Calculated properties

* SnCu4Sr2Ge3 (P-4m2): r²SCAN permittivity at 633 nm (ε1) -7.8, permittivity at 633 nm (ε2) 8.1
* Ca2MgFeSi4O12 (C2): r²SCAN+U energy above hull 1 meV/atom, density 3.46 g/cm³
* Mn8O21 (P-1): HSE06 theoretical band gap 1.49 eV
* GaZnCo2 (P4/mmm): r²SCAN plasma frequency 3.94 eV, rms Fermi velocity 3.65 ×10⁵ m/s, resistivity times mean free path 12.4 ×10⁻¹⁶ Ω m², lowest plasma frequency 3.85 eV, highest plasma frequency 3.99 eV, resistivity times mean free path along best axis 12.2 ×10⁻¹⁶ Ω m²
* beryllium iodide (I41/acd), at a temperature of 600 K: r²SCAN+rVV10 lattice thermal conductivity (a) 0.40 W/(m K), lattice thermal conductivity (b) 0.40 W/(m K), lattice thermal conductivity (c) 0.55 W/(m K)
* Au4IrRh3La8 (R-3m): r²SCAN unscreened plasma energy of free electrons 3.43 eV, least unscreened plasma energy over polarisations 3.23 eV, lowest plasmon 11.05 eV, plasmonic quality −ε1/ε2 at 633 nm 0.42, sunlight absorbed by an opaque piece 44 %, daylight through a 10 nm film 32 %
* MgP8N14 (Cmcm): r²SCAN bulk over shear modulus 1.33, longitudinal sound speed 8.87 km/s, transverse sound speed 5.43 km/s, mean sound speed 6.00 km/s, Debye temperature 810 K, minimum lattice thermal conductivity 2.3 W/(m K)
* barium yttrium tantalate (I4/m): r²SCAN density 7.05 g/cm³, energy above competing phases -85 meV/atom, cohesive energy 6.80 eV/atom
* SrGeRuO6 (P-31c): r²SCAN mean Bader basin volume (Sr) 17.7 Å³, mean Bader basin volume (Ge) 6.1 Å³, mean Bader basin volume (Ru) 9.5 Å³, mean Bader basin volume (O) 14.4 Å³
* (0 0 1) Pt3Ti2 surface (Cmcm), 9.2 Å thick: r²SCAN work function 4.55 eV
* Ta2LaSrO3N3 (P1), CB electrons: HSE06 with spin–orbit coupling Seebeck coefficient at 600 K (doping 1e+18 per cm³) -572 μV/K, Seebeck coefficient at 600 K (doping 1e+19 per cm³) -375 μV/K, Seebeck coefficient at 600 K (doping 1e+20 per cm³) -193 μV/K, Seebeck coefficient at 600 K (doping 1e+21 per cm³) -73 μV/K
* W3Ca2O8 (Cm), at a temperature of 600 K: r²SCAN+U lattice thermal conductivity within one 100 nm grain (a) 2.3 W/(m K), lattice thermal conductivity within one 100 nm grain (b) 4.1 W/(m K), lattice thermal conductivity within one 100 nm grain (c) 4.3 W/(m K)
* Mg3PN (P4/mbm): r²SCAN with spin–orbit coupling valence spin splitting 0.00 meV, valence spin splitting coefficient α 0.00 eV Å, conduction spin splitting 0.00 meV, conduction spin splitting coefficient α 0.00 eV Å
* Mo3Ti (Fm-3m): RPA@r²SCAN formation energy -0.09 eV per atom
* ordered Sc2Te0.5Se2.5 (C2), under uniaxial strain of +3.6% in the [100] direction: PET-OMat-S (machine-learned potential) energy relative to the unstrained cell 6.176 meV/atom, uniaxial stress, positive in tension 2.216 GPa
* InNi3 (P63/mmc): r²SCAN largest spin moment within a sphere 0.43 μB
* Sn5InLa2 (Pbam): r²SCAN absorption of a small sphere in water (400 to 700 nm) 14 μm²/μm³, absorption of a small sphere in water (700 to 1350 nm) 2.6 μm²/μm³
* RhPt3Mo4 (Cmm2): GGA-PBEsol bulk modulus 305 GPa
* Ga2Zn3Y3 (Cmcm): r²SCAN formation energy -0.57 eV per atom
* NiV5 (Cmmm): SevenNet-0 (machine-learned potential) lowest optical phonon at the zone centre (negative if imaginary) 48.70 cm⁻¹
* AgMg3Sb3 (P21): r²SCAN+rVV10 formation energy -0.24 eV per atom
* Ta3ZrLaO11 (C2): r²SCAN+rVV10 shear modulus 71 GPa, Young's modulus 189 GPa
* Ni2La2O5 (P42/m): HSE06 electronic permittivity 4.88, refractive index 2.21, birefringence 0.148, reflectance below the gap 0.142, electronic polarisability 15.9 Å³ per formula unit
* Ga2CaAs2 (R-3m): HSE06 theoretical least direct gap 0.45 eV, theoretical band gap with spin-orbit coupling 0.38 eV, theoretical least direct gap with spin-orbit coupling 0.44 eV
* CuMg4Y (Cmmm): r²SCAN, with independent particles film's extinction coefficient k at 193 nm 1.51, film's refractive index n at 193 nm 0.50
* (NH4)3P3O6N3H3·H2O (P21): r²SCAN with spin–orbit coupling valence spin splitting 0.00 meV, conduction spin splitting 0.00 meV
* VY3O7 (C2221): r²SCAN shifted to the HSE06 gap onset of direct absorption at 1 per μm 3.14 eV, theoretical onset above band gap 0.21 eV, onset of direct absorption at 10 per μm 3.39 eV, direct absorption at 589 nm 0.00 per μm, efficiency of an ideal solar cell 0.5 μm thick by direct absorption 3.2 %
* Cu2GaAlTe4 (I-4), Te vacancy, in the growth that favours it most: r²SCAN+rVV10 with HSE06 band edges (remark: further charges may be stable) formation energy with Fermi level at valence band top (charge +2) 2.50 eV, formation energy with Fermi level at valence band top (charge +1) 3.12 eV, formation energy with Fermi level at valence band top (charge 0) 2.41 eV, formation energy with Fermi level at valence band top (charge -1) 3.37 eV, formation energy with Fermi level at valence band top (charge -2) 4.29 eV, formation energy with Fermi level at valence band top (charge -3) 6.21 eV
* Ga5AgSe8 (P-42m), at a temperature of 300 K: r²SCAN+rVV10 lattice thermal conductivity 3.0 W/(m K), isotopically pure lattice thermal conductivity 3.0 W/(m K), lattice thermal conductivity in 100 nm grains 1.9 W/(m K), lattice thermal diffusivity 1.9 mm²/s, isochoric heat capacity 1.60 MJ/(m³ K), heat capacity weighted anharmonic linewidth percent of frequency 1.6
* GaNi5Se2 (I4/mmm), two-dimensional structure, thickness 1 layer: r²SCAN+rVV10 cleavage energy 0.45 J/m²
* (0 1 0) AuAgS2 surface (C2/m), 7.2 Å thick: r²SCAN+SOC work function 4.58 eV
* HgAsF6Br (P1): r²SCAN+rVV10 field gradient Vzz (As) -1.84 ×10²¹ V/m², field gradient's asymmetry (As) 0.38, quadrupole coupling size (As) 13.9 MHz, highest NQR line (As) 7.10 MHz, field gradient Vzz (Br) 50.4 ×10²¹ V/m², field gradient's asymmetry (Br) 0.84